{"formula": "VO(PO4)", "sg": "P4/n", "xc": "r2SCAN+rVV10", "τ_4ph⁻¹/τ_tot⁻¹ for heat-carrying modes (r2SCAN-BTE, T = 300 K) [%]": 7, "κ_lat along the highest-conductivity axis (T = 300 K, r2SCAN+rVV10) [W/m-K]": 13.5}
{"formula": "hexagonal rubidium hexafluorogermanate", "sg": "P6_3mc, hexagonal", "xc": "r2SCAN meta-GGA", "calculated density [g/cc]": 4.05, "energy above the convex hull of competing phases [meV/atom]": -63, "cohesive energy [eV per atom]": 4.19}
{"formula": "CaNi3O6", "sg": "C2/m, monoclinic", "xc": "r2SCAN+rVV10", "volume [Å³ per atom]": 11.2}
{"formula": "Ba2ScSbO6", "sg": "Fm-3m", "xc": "r2SCAN+rVV10", "wavenumber of the lowest optical phonon at the Γ point [cm⁻¹]": 123, "highest phonon frequency at Γ with the non-analytical term correction [cm⁻¹]": 758}
{"formula": "LiBeBN2", "sg": "Pmm2, orthorhombic", "xc": "r2SCAN meta-GGA", "formation energy per atom [eV per atom]": -1.10}
{"formula": "Li2CaPt2", "sg": "I4/mmm", "xc": "r2SCAN meta-GGA", "volume [Å³ per atom]": 18.1}
{"formula": "B1 hafnium carbide", "case": "at 8 GPa", "xc": "PET-OMAD-S (machine-learned potential)", "volume [Å³ per atom]": 11.9}
{"formula": "TiPN3", "sg": "Amm2, orthorhombic", "xc": "r2SCAN, of the electrons alone, at long wavelengths", "refr. index": 2.594, "optical anisotropy Δn": 0.488}
{"formula": "ferric hydroxide (Fe(OH)3)", "sg": "Cc, monoclinic", "experiment": "Fe(OH)3 (monoclinic, P21/c): density 3120 kg/m³, or 3.12 g/cm³", "xc": "r2SCAN+U+rVV10", "calculated density [g/cc]": 3.42, "energy above the convex hull of competing phases [meV/atom]": 18}
{"formula": "body-centered tetragonal zinc oxide", "experiment": "ZnO (P63mc): band gap 3.44 eV (0 K, direct)", "xc": "PBE0@PBE", "calculated energy band gap [eV]": 3.23}
{"formula": "CsMnHfAsS2", "sg": "Cmcm", "xc": "HSE06 hybrid DFT", "calculated minimum direct energy gap [eV]": 0.92}
{"formula": "GdPaO4", "sg": "P4/mmm, tetragonal", "xc": "DFT (PBE)", "net magnetic moment μ [Bohr magnetons per atom]": 0.00}
{"formula": "RbNaHfF6", "sg": "Cmcm, orthorhombic", "xc": "r2SCAN meta-GGA", "calculated density [g/cc]": 4.42, "cohesive energy [eV per atom]": 5.14}
{"formula": "SrZn2P2", "sg": "P-3m1, trigonal", "xc": "r2SCAN+rVV10, without spin-orbit coupling", "me* [m₀]": 0.34}
{"formula": "Ce2N2Te", "sg": "I4/mmm, tetragonal", "xc": "r2SCAN meta-GGA", "net magnetic moment μ [Bohr magnetons per atom]": 0.00}
{"formula": "CsYTe2", "sg": "P3m1, trigonal", "xc": "HSE06 hybrid DFT", "calculated energy band gap [eV]": 1.97}
{"formula": "Sn4P3S", "sg": "Pm-3m, cubic", "xc": "r2SCAN meta-GGA", "formation energy per atom [eV per atom]": -0.09}
{"formula": "Nd3CNCl2", "sg": "Cm", "xc": "r2SCAN+rVV10", "calculated density [g/cc]": 5.71}
{"formula": "YRh2Si2", "sg": "I4/mmm, tetragonal", "xc": "DFT (PBEsol)", "mean linear thermal expansion coefficient at room temperature (full QHA, PBEsol) [×10⁻⁶ K⁻¹]": 8.2, "proportion of the expansion from γ > 0 modes offset by γ < 0 modes at room temperature in PBEsol [%]": 0.0}
{"formula": "TiBH", "sg": "P63/mmc", "xc": "r2SCAN meta-GGA", "net magnetic moment μ [Bohr magnetons per atom]": 0.00}
{"formula": "K2CdCl4", "sg": "I4/mmm", "xc": "WC", "me* [m₀]": 0.51}
{"formula": "Ta3Ru2Al", "sg": "P4/mmm, tetragonal", "xc": "r2SCAN meta-GGA", "DOS near EF (about ±0.2 eV) [states/eV per atom]": 0.587, "Voigt–Reuss–Hill shear modulus [GPa]": 91.24, "Young's modulus (Voigt–Reuss–Hill average) [GPa]": 237.9, "elastic constant C11 [GPa]": 420.8, "elastic constant C12 [GPa]": 105.1, "elastic constant C13 [GPa]": 130.2}
{"formula": "GaAl2N3", "sg": "I-4m2, tetragonal", "xc": "DFT (PBEsol)", "lowest Γ-point phonon frequency excluding acoustic modes (imaginary reported as negative) [cm⁻¹]": 210.7, "average κL at room temperature [W/m-K]": 118.4, "lattice contribution to the thermal conductivity normal to the c axis at room temperature [W/m-K]": 140.3, "average κL at room temperature (isotopically pure) [W/m-K]": 123.8}
{"formula": "B2 MgAg", "sg": "Pm-3m", "case": "+4.5% biaxial strain in the (001) plane", "xc": "PBE+D3(BJ)", "ρλ figure of merit for basal-plane transport [10⁻¹⁶ Ω m²]": 9.137, "(ρλ)_c [10⁻¹⁶ Ω m²]": 9.095, "strain energy per atom [meV/atom]": 18.80}